r²SCAN+U run on KCeMgBr6 (P-31c) finished: mean atomic volume = 36.0 Å3/atom
r²SCAN+U run on SrMo3O14P2 (P2_1/m) finished: mean Bader basin volume V_Bader of Sr = 17.2 Å^3, mean Bader basin volume V_Bader of Mo = 10.0 Å^3, mean Bader basin volume V_Bader of P = 2.7 Å^3, mean Bader basin volume V_Bader of O = 15.2 Å^3
r²SCAN with HSE06 band edges run on TiGeO4 (Cmmm), Sb on Ge's site, in the growth that favours it most (remark: further charges may be stable) finished: formation energy at the VBM for charge state +1 = -2.42 eV, formation energy at the VBM for charge state 0 = 0.36 eV
r²SCAN+U run on Ti2O3 (C2/c) finished: bulk modulus = 180 GPa [lab value: Ti2O3 (R-3c): bulk modulus = 207.6 GPa (adiabatic)]
r2SCAN run on Hf4InB2P (P-6m2) finished: formation energy per atom = -0.76 eV/atom
r2SCAN run on Ga2Co3Nb (P4/mmm) finished: Im ε_inter at ħω = 3 eV = 14, Im ε_inter at ħω = 5 eV = 12
LDA run on AuAgSr2O4 (C2/m) finished: CBM effective mass = 0.33 m_0
r2SCAN run on Pb8InK3Rb2 (R-3m) finished: 4p-projected electron count per Rb site in the occupied bands = 6.0, centroid of the occupied Rb 4p PDOS (E_VBM = 0) = -12.77 eV, 3p-projected electron count per K site in the occupied bands = 6.0, centroid of the occupied K 3p PDOS (E_VBM = 0) = -15.82 eV, 5s-projected electron count per In site in the occupied bands = 1.2, centroid of the occupied In 5s PDOS (E_VBM = 0) = -5.40 eV
r²SCAN+rVV10 run on AlZn2CuTe4 (I-42m) finished: 3d-projected electron count per Cu site in the occupied bands = 9.9, centroid of the occupied Cu 3d PDOS (E_VBM = 0) = -1.89 eV, 3d-projected electron count per Zn site in the occupied bands = 10, centroid of the occupied Zn 3d PDOS (E_VBM = 0) = -7.27 eV, 3p-projected electron count per Al site in the occupied bands = 1.8, 5s-projected electron count per Te site in the occupied bands = 1.8
r2SCAN run on NiTi5Sb3 (P6_3/mcm) finished: DOS(E_F) (with SOC) = 0.64 per eV per atom
r²SCAN+D3(BJ) run on Li2TeI6 (R-3), 2D sheet, number of layers: 1 finished: surface IP = 6.68 eV
r²SCAN+rVV10 run on NpInNaCl6 (P-31c) finished: nearest-neighbour Np–Cl distance = 2.62 Å, nearest-neighbour Na–Cl distance = 2.77 Å, nearest-neighbour In–Cl distance = 3.10 Å
r2SCAN run on La2CoNi2 (Immm) finished: (ρλ)_max (worst transport axis) = 31.9 ×10⁻¹⁶ Ω m²
PBEsol run on Sn2Ni4Ca (I4/mcm) finished: density of electronic states g(E) within roughly 0.4 eV on either side of the Fermi level = 0.679 states/eV per atom
TASK run on CuAl2AsS2 (I-4m2), on the lattice of CuAl2AsSe2 finished: computed direct band gap = 1.801 eV
r2SCAN run on (101) TiYGe surface (I4/mmm), terminated by Y over Ti finished: work function Φ = 3.46 eV
r2SCAN run on Ga12InY4 (Im-3m) finished: computed band-gap energy = 0.00 eV
r2SCAN run on nickel hexacyanoplatinate (Fm-3m) finished: energy above the convex hull = 349 meV per atom, cohesive energy = 5.73 eV/atom, ρ = 2.42 g/cm³, formation energy E_f calculated with spin–orbit coupling (SOC) = 0.320 eV/atom
r2SCAN run on VMnRu4Si2 (R-3m) finished: 3p-projected electron count per Si site in the occupied bands = 2.8, DOS-weighted average of E − E_F over occupied Si 3p states = -5.08 eV
r²SCAN shifted to the HSE06 gap run on ZnBa2S2F2 (P-4m2) finished: energy at which direct absorption first reaches 1 per micrometre = 3.51 eV, computed energy difference ΔE (absorption onset minus band gap) = 0.21 eV, energy at which direct absorption first reaches 10 per micrometre = 4.31 eV, direct-transition absorption coefficient α(589 nm) = 0.00 per μm, limiting efficiency of a 0.5-micrometre-thick solar cell based on the direct absorption spectrum = 1.4 %
r²SCAN+rVV10 run on Y7BCl12 (R-3) finished: nearest-neighbour Y–B distance = 2.50 Å, nearest-neighbour Y–Cl distance = 2.70 Å
r²SCAN+rVV10 shifted to the HSE06 gap run on 6H-cadmium iodide (P-3m1) finished: n(0) = 2.23, high-frequency relative permittivity = 4.97, refractive index at 589 nm = 2.34, long-wavelength refractive-index anisotropy = 0.030, birefringence at a wavelength of 589 nm = 0.032, Abbe value = 16 [lab value: CdI2 (phase not stated): refractive index = 2.7 (at 600 nm), electronic permittivity = 4.6 (in the basal plane, infrared reflectivity), size of the birefringence = 0.2 (single crystal, at 650 nm, approximate, uniaxial negative)]
r²SCAN+U run on MgMo2O10P2 (P-1), temperature: 300 K finished: intragrain lattice thermal conductivity along a for a grain size of 100 nm = 3.7 W m-1 K-1, b-axis lattice thermal conductivity of a single 100 nm grain = 6.5 W m-1 K-1, phonon thermal conductivity in the c direction inside one 100 nm grain = 4.1 W m-1 K-1
r²SCAN+U run on Ti3Pd5Mg3O19 (P-1) finished: bulk modulus = 94 GPa